Task: estimate the PET-OMAD-S (machine-learned potential) result for PbGe3 (R3m, No. 160).
Answer: volume of the unit cell (hexagonal axes, Z = 3) 326.4 Å³

Q: What does r2SCAN+rVV10 give for Lu2F3Cl3 (P-6m2, No. 187)?
A: The unit cell volume (Z = 1) is 128.9 Å³ and the volume per atom is 16.11 Å³.

Q: What does DFT-r2SCAN give for Eu6CrSi2S14 (P3, No. 143)?
A: The cell volume (Z = 1) is 511.3 Å³ and the volume per atom is 22.23 Å³.

Task: estimate the r2SCAN+U+rVV10 result for Mn3PtO8 (R-3m, No. 166).
Answer: unit cell volume (hexagonal axes, Z = 3) 389.9 Å³

Q: What does DFT-PBE give for In4AlN5 (R3m, No. 160)?
A: The unit cell volume (hexagonal axes) is 449.1 Å³ and the number of atoms in the cell is 30.

Q: What does GFN1-xTB (tight binding) give for Ga3Al2As5 (I-4m2, No. 119)?
A: The cell volume V is 461.3 Å³, the number of formula units Z is 2 and the volume per atom is 23.07 Å³.

Q: What does SevenNet-0 (machine-learned potential) give for B2 TiCo (Pm-3m)?
A: The unit-cell volume (2 atoms) is 26.43 Å³ and the volume per atom is 13.21 Å³.

Q: What does MACE-MPA-0 (machine-learned potential) give for SrCa3Ag2Pd2 (P-4m2, No. 115)?
A: The cell volume (8 atoms) is 198.6 Å³ and the volume per atom is 24.83 Å³.

Q: What does DFT-PBEsol give for CaIn3Bi2 (C2/c, No. 15)?
A: The volume of the unit cell is 674.8 Å³, the number of atoms in the cell is 24 and the volume per atom is 28.12 Å³.

Task: estimate the DFT-r2SCAN result for AgGaSiO4 (I-4, No. 82).
Answer: volume of the unit cell 195.4 Å³, number of formula units Z 2 and volume per atom 13.96 Å³

Task: estimate the DFT-HSE06 result for Zr3ReAl3Si2 (P-62m, No. 189).
Answer: unit cell volume (Z = 1) 154.8 Å³

Task: estimate the DFT-r2SCAN result for Al2B (P21/c, No. 14).
Answer: volume of the unit cell 797.4 Å³ and number of atoms in the cell 60

Q: What does MACE-MPA-0+D3(BJ) (machine-learned potential) give for Mg2Ga2O5 (R3m, No. 160)?
A: The unit cell volume (hexagonal axes) is 299.0 Å³ and the number of atoms in the cell is 27.

Task: estimate the DFT-r2SCAN result for Cs2NaTa3O9 (P-3m1, No. 164).
Answer: volume of the conventional unit cell (Z = 1) 200.3 Å³

Q: What does DFT-r2SCAN give for Co2Cu (P-3m1)?
A: The unit-cell volume is 32.94 Å³ and the number of atoms in the cell is 3.

Q: What does DFT-r2SCAN give for WSi2 (Pnma)?
A: The unit cell volume (Z = 4) is 169.5 Å³.

Task: estimate the DFT-PBEsol result for β-cesium chloride.
Answer: conventional cell volume (Z = 4) 328.6 Å³

Q: What does DFT-PBEsol give for Mg4ZrSnO8 (P2/m)?
A: The unit cell volume (Z = 1) is 157.9 Å³.

Task: estimate the DFT-PBEsol result for CoAg3Cu2Sn6 (P-3m1).
Answer: unit cell volume 238.9 Å³ and number of atoms in the cell 12

Task: estimate the EAM (force field) result for TiMo2Cu (F-43m, No. 216).
Answer: unit cell volume 249.3 Å³ and number of formula units Z 4

Task: estimate the r2SCAN+rVV10 result for PtHg (P4/mmm).
Answer: volume of the unit cell (Z = 1) 34.62 Å³

Task: estimate the r2SCAN+rVV10 result for WIr3 (Pm-3m).
Answer: volume of the unit cell 57.76 Å³ and number of formula units Z 1

Task: estimate the r2SCAN+rVV10 result for cesium hexachloroniobate(V) (C2/c, No. 15).
Answer: conventional cell volume 897.9 Å³ and number of atoms in the cell 32

Task: estimate the DFT-HSE06 result for copper iron sulfide (I-42d, No. 122).
Answer: conventional cell volume 298.4 Å³ and number of formula units Z 4